Computed values

Within DFT-PBE, TiV3 (#123) is found to have a total spin moment of 0.00 μB per formula unit. Within DFT-r2SCAN, TbNiRhAs2 (#129) (remark: 4f moments left out) is found to have a net moment per formula unit of 0.00 μB. Pb3Bi24ThTe20Se5S3 (Cm) was studied in DFT-r2SCAN, where its total magnetic moment equals 0.00 μB per formula unit. Li2PdCl6 (C2/m) was studied in r2SCAN+rVV10, where its total magnetic moment equals 0.00 μB/formula unit. orthorhombic antiperovskite Ba3SiO was studied in r2SCAN+rVV10, where its net moment per formula unit equals 0.00 μB. FePtCo2Mn8 (Pm) was studied in DFT-PBEsol (remark: doubtful), where its net moment equals 0.14 μB/formula unit. Within r2SCAN+U, Na2NiMn4Cl13 (#12) (remark: the magnetic order is undecided) is found to have a total spin moment of 21.0 μB per formula unit. Within PBE+U, Pb3Cr2O7 (#36) is found to have a magnetic moment of 0.00 μB per formula unit. LiSc2Tc (#225) was studied in DFT-r2SCAN, where its total magnetic moment equals 0.00 μB per formula unit. CsS2O4 (#14) was studied in DFT-r2SCAN, where its net magnetic moment per formula unit equals 0.00 μB. MgSc2Zr4O12 (#2) was studied in DFT-r2SCAN, where its total magnetic moment equals 0.00 μB/formula unit. MoV3O8 (#12) was studied in DFT (LDA), where its net moment per formula unit equals 0.01 μB. Within DFT-r2SCAN, In3Te2Se (#12) is found to have a net magnetic moment per formula unit of 0.00 μB. K6Ti2O7 (#14) was studied in DFT-HSE06, where its total spin moment per formula unit equals 0.00 μB. RhCo (#6) was studied in DFT-r2SCAN (remark: another spin order may be lower), where its net moment per formula unit equals 2.64 μB. Ba4Al3Ge (Pmm2) was studied in DFT-r2SCAN, where its magnetic moment equals 0.00 μB per formula unit. Na3LiPa2Se6 (C2/m) was studied in r2SCAN+rVV10, where its total magnetic moment equals 0.00 μB/formula unit. PuRu2 (#227) was studied in optB86b-vdW, where its magnetic moment equals 4.06 μB per formula unit. CoIrSb6 (#49) was studied in DFT-r2SCAN, where its net moment equals 0.00 μB per formula unit. KCuAuBr6 (#1) was studied in r2SCAN+U+rVV10, where its total spin moment per formula unit equals 0.00 μB. inverse Heusler Fe2RhSi was studied in DFT-PBE, where its magnetic moment per formula unit equals 4.90 μB. Within DFT-r2SCAN, NdSmO3 (#36) (remark: 4f moments left out) is found to have a magnetic moment of 0.00 μB/formula unit. Within r2SCAN+rVV10, Sc4C3 (#220) is found to have a total spin moment per formula unit of 0.00 μB. Within DFT-HSE06, CoAg5 (#65) (remark: not the ground state) is found to have a net magnetic moment of 2.01 μB/formula unit. Within DFT-r2SCAN, AgHgF3 (#161) is found to have a net moment of 0.00 μB per formula unit. Sr2BiScO6 (#14) was studied in DFT-r2SCAN, where its net moment equals 0.00 μB per formula unit. Within r2SCAN+rVV10, GdLuMn2I (#186) is found to have a magnetic moment of 0.00 μB per formula unit. Within DFT-r2SCAN, Lu7Y2Pd6Cu (P4mm) (remark: the magnetic order is undecided) is found to have a magnetic moment of 0.94 μB per formula unit. Within r2SCAN+U, NaUTiO5 (#15) is found to have a total magnetic moment per formula unit of 0.00 μB. SrNiF4 (Cmc21) was studied in DFT-r2SCAN, where its total spin moment equals 0.00 μB/formula unit. Within DFT-HSE06, gupeiite (Fe3Si) is found to have a magnetic moment of 8.16 μB/formula unit. CuGaAl2O5 (#62) was studied in DFT-r2SCAN, where its magnetic moment equals 0.00 μB per formula unit.